Calculated properties

* KCd₄Tl (Cmmm): r2SCAN calculated bandgap energy 0.00 eV
* Cu3Ga3Se4S2 (C2): HSE06 calculated bandgap energy 1.50 eV
* cubic boron nitride: PBE calculated bandgap energy 4.47 eV [lab value: band gap = 6.4 eV (cubic)]
* V₃Pd₂H₃ (I4/mmm): PBE calculated bandgap energy 0.00 eV